Calculated properties

## NbPd<sub>14</sub>In (space group P4/mmm, tetragonal)
r²SCAN results
E<sub>hull</sub>: 41 meV per atom
cohesive energy per atom: 4.40 eV atom⁻¹
density of states at the Fermi energy: 0.86 per eV per atom
unrenormalised electronic heat capacity coefficient: 32.3 mJ/(mol K²)
volumetric mass density: 11.52 g/cm^3

## HfZn<sub>2</sub>Al (space group P4/mmm, tetragonal)
r²SCAN results
E<sub>hull</sub>: 0.0 meV per atom
cohesive energy per atom: 3.58 eV atom⁻¹
density of states at the Fermi energy: 0.27 per eV per atom
unrenormalised electronic heat capacity coefficient: 2.56 mJ/(mol K²)
volumetric mass density: 8.66 g/cm^3
E<sub>form</sub> (SOC): -0.357 eV atom⁻¹

## AgTeCl (space group C2/m, monoclinic)
r²SCAN+rVV10 results
E<sub>hull</sub>: 110 meV per atom
cohesive energy per atom: 2.67 eV atom⁻¹
density of states at the Fermi energy: 0.34 per eV per atom
unrenormalised electronic heat capacity coefficient: 2.40 mJ/(mol K²)
volumetric mass density: 5.21 g/cm^3
E<sub>form</sub> (SOC): -0.342 eV atom⁻¹

## HfNiAl2 (space group P4/mmm)
r²SCAN results
E<sub>hull</sub>: 100 meV per atom
cohesive energy per atom: 5.10 eV atom⁻¹
density of states at the Fermi energy: 0.38 per eV per atom
unrenormalised electronic heat capacity coefficient: 3.56 mJ/(mol K²)
volumetric mass density: 8.04 g/cm^3
E<sub>form</sub> (SOC): -0.548 eV atom⁻¹

## ScNi<sub>5</sub> (space group F-43m, cubic)
r²SCAN results
E<sub>hull</sub>: 41 meV per atom
cohesive energy per atom: 4.78 eV atom⁻¹
density of states at the Fermi energy: 1.06 per eV per atom
unrenormalised electronic heat capacity coefficient: 15.00 mJ/(mol K²)
volumetric mass density: 7.69 g/cm^3

## Ca<sub>3</sub>Ga<sub>4</sub> (space group Immm, orthorhombic)
r²SCAN results
E<sub>hull</sub>: 12 meV per atom
cohesive energy per atom: 3.07 eV atom⁻¹
density of states at the Fermi energy: 0.53 per eV per atom
unrenormalised electronic heat capacity coefficient: 8.82 mJ/(mol K²)
volumetric mass density: 3.83 g/cm^3

## LaNb2Si2C (space group P4/mmm)
PBEsol+DMFT results
Sommerfeld parameter γ: 7.746 mJ/(mol K²)

## Mn<sub>5</sub>Fe<sub>3</sub> (space group Cmmm, orthorhombic)
r²SCAN results
E<sub>hull</sub>: 71 meV per atom
cohesive energy per atom: 3.70 eV atom⁻¹
density of states at the Fermi energy: 0.54 per eV per atom
unrenormalised electronic heat capacity coefficient: 10.24 mJ/(mol K²)
volumetric mass density: 7.25 g/cm^3

## Pd<sub>4</sub>Au<sub>3</sub>Al<sub>2</sub> (space group C2/m, monoclinic)
r²SCAN results
E<sub>hull</sub>: 86 meV per atom
cohesive energy per atom: 4.24 eV atom⁻¹
density of states at the Fermi energy: 0.31 per eV per atom
unrenormalised electronic heat capacity coefficient: 6.66 mJ/(mol K²)
volumetric mass density: 12.66 g/cm^3
E<sub>form</sub> (SOC): -0.484 eV atom⁻¹

## SrBiCuOSe2 (space group P21/m)
r²SCAN results
S<sub>vib</sub> at 50 K: 37.8 J/(mol K)
S<sub>vib</sub> at 100 K: 96.6 J/(mol K)
S<sub>vib</sub> at 200 K: 179.4 J/(mol K)
S<sub>vib</sub> at 298 K: 234.0 J/(mol K)
S<sub>vib</sub> at 600 K: 334.8 J/(mol K)
S<sub>vib</sub> at 1000 K: 410.4 J/(mol K)

## Ta<sub>4</sub>MoS<sub>8</sub> (space group P6<sub>3</sub>/mmc, hexagonal)
r²SCAN results
E<sub>hull</sub>: 0.0 meV per atom
cohesive energy per atom: 5.90 eV atom⁻¹
density of states at the Fermi energy: 0.13 per eV per atom
unrenormalised electronic heat capacity coefficient: 4.0 mJ/(mol K²)
volumetric mass density: 7.54 g/cm^3
E<sub>form</sub> (SOC): -1.192 eV atom⁻¹

## VBeH (space group Cmcm, orthorhombic)
r²SCAN results
E<sub>hull</sub>: 17 meV per atom
cohesive energy per atom: 3.85 eV atom⁻¹
density of states at the Fermi energy: 0.11 per eV per atom
unrenormalised electronic heat capacity coefficient: 0.78 mJ/(mol K²)
volumetric mass density: 4.45 g/cm^3

## Sc<sub>2</sub>Pd<sub>6</sub>Ga (space group R-3m, rhombohedral)
r²SCAN results
E<sub>hull</sub>: 134 meV per atom
cohesive energy per atom: 4.67 eV atom⁻¹
density of states at the Fermi energy: 0.31 per eV per atom
unrenormalised electronic heat capacity coefficient: 6.66 mJ/(mol K²)
volumetric mass density: 8.76 g/cm^3

## TiCo3 (space group P63/mmc)
PBEsol+DMFT results
Sommerfeld parameter γ: 22.144 mJ/(mol K²)

## Gd<sub>2</sub>Zr<sub>2</sub>O<sub>7</sub> (space group C2/m, monoclinic)
r²SCAN results
heat capacity C<sub>v</sub> at 50 K: 44 J/(mol K)
heat capacity C<sub>v</sub> at 100 K: 104 J/(mol K)
heat capacity C<sub>v</sub> at 200 K: 180 J/(mol K)
heat capacity C<sub>v</sub> at 298 K: 218 J/(mol K)
heat capacity C<sub>v</sub> at 600 K: 256 J/(mol K)
heat capacity C<sub>v</sub> at 1000 K: 267 J/(mol K)

## Rh<sub>8</sub>Co (space group I4/mmm, tetragonal), at 2 gigapascals
PBEsol+DMFT results
Sommerfeld parameter γ: 40.635 mJ/(mol K²)